First-principles data

Within DFT-HSE06, cubic O3SrTi (space group Pm-3m) ([001]–[110] shear strain: +3%) is found to have a ⟨d_NN⟩ of 2.105 Å, a distance from strontium to the closest atom in its first coordination shell of 2.727 Å and a maximum first-shell bond length around strontium of 2.786 Å.
Within DFT-PBEsol, a (110) film of Fe2Ge (about 11 Å thick, with Ru for the outermost Fe) is found to have a ⟨d_NN⟩ of 2.474 Å, a vertical height h between the lowest and highest atoms of 9.483 Å and a shortest interatomic distance between a substituted site and the remainder of the film of 2.463 Å.
Within DFT-PBEsol, C3Ge2Sn5 (space group P3m1) ([1-100]–[11-20] shear strain: +2.25%) is found to have a ⟨d_NN⟩ of 2.279 Å, a distance from tin to the closest atom in its first coordination shell of 2.191 Å and a maximum first-shell bond length around tin of 2.300 Å.
ordered Hf0.25Zr0.75Se3 (space group Cm) (uniaxial strain ∥ [010]: +3%, transverse dimensions constant) was studied in HSE06+D3, where its ⟨d_NN⟩ equals 2.532 Å, its distance from selenium to the closest atom in its first coordination shell equals 2.328 Å and its maximum first-shell bond length around selenium equals 2.882 Å.
CdLi9Mg2O3 (space group P-3m1) (in the Li9Mg2CoO3 lattice) was studied in DFT-r2SCAN, where its ⟨d_NN⟩ equals 2.160 Å and its ⟨d⟩ from the Cd site to its 12 NNs equals 2.814 Å.
CoGeTi (space group P63/mmc) (in the MnCoGe lattice) was studied in DFT-r2SCAN, where its ⟨d_NN⟩ equals 2.453 Å and its ⟨d⟩ from the Ti site to its 14 NNs equals 2.694 Å.
C6H14AgN4O12 (space group P-1) ((001) in-plane biaxial strain of +2%, no out-of-plane cell relaxation) was studied in r²SCAN+D3(BJ), where its ⟨d_NN⟩ equals 1.118 Å, its distance from silver to the closest atom in its first coordination shell equals 2.161 Å and its maximum first-shell bond length around silver equals 2.191 Å.
AuTa3(110) surface (space group P4/mmm) (7.1 Å thick film) was studied in DFT-r2SCAN, where its ⟨d_NN⟩ equals 2.771 Å, its distance between the top and bottom atomic planes of the slab equals 4.746 Å and its minimum atomic pair distance r_min equals 2.726 Å.
LuNaPo2 (space group R-3m) (uniaxial strain ∥ [11-20]: +2.4%, transverse dimensions constant) was studied in DFT-r2SCAN, where its ⟨d_NN⟩ equals 3.169 Å, its distance from lutetium to the closest atom in its first coordination shell equals 3.124 Å and its maximum first-shell bond length around lutetium equals 3.152 Å.
Within DFT-r2SCAN, AgIr2La2 (space group Immm) (in the La2Ir2Cu lattice) is found to have a ⟨d_NN⟩ of 2.788 Å and a ⟨d⟩ from the Ag site to its 4 NNs of 2.677 Å.
Co2B3 (space group P63/mmc) (on the lattice of Ru2B3) was studied in DFT-r2SCAN, where its ⟨d_NN⟩ equals 2.045 Å and its ⟨d⟩ from the Co site to its 7 NNs equals 2.183 Å.
Within DFT-r2SCAN, the (110) surface of SnPo (space group F-43m) (5.1 Å film) is found to have a ⟨d_NN⟩ of 2.994 Å, a distance between the top and bottom atomic planes of the slab of 2.722 Å and a minimum atomic pair distance r_min of 2.994 Å.
Within DFT-r2SCAN, IrSiTe(001) surface (space group P21/c) (11.6 Å thick film) is found to have a ⟨d_NN⟩ of 2.417 Å, a distance between the top and bottom atomic planes of the slab of 10.23 Å and a minimum atomic pair distance r_min of 2.275 Å.
Within DFT-r2SCAN, O4SiZn2-III ((010) in-plane biaxial strain of +1%, no out-of-plane cell relaxation) is found to have a ⟨d_NN⟩ of 1.729 Å, a distance from oxygen to the closest atom in its first coordination shell of 1.632 Å and a maximum first-shell bond length around oxygen of 1.637 Å.
Within DFT-r2SCAN, the (110) surface of HfTa5Mo4 (space group P4/mmm) (4.5 Å film) is found to have a ⟨d_NN⟩ of 2.623 Å, a distance between the top and bottom atomic planes of the slab of 2.142 Å and a minimum atomic pair distance r_min of 2.551 Å.
Ga3Ir2Mg2 (space group C2/m) ((001) in-plane biaxial strain of +2.4%, no out-of-plane cell relaxation) was studied in DFT-r2SCAN, where its ⟨d_NN⟩ equals 2.598 Å, its distance from magnesium to the closest atom in its first coordination shell equals 2.798 Å and its maximum first-shell bond length around magnesium equals 3.455 Å.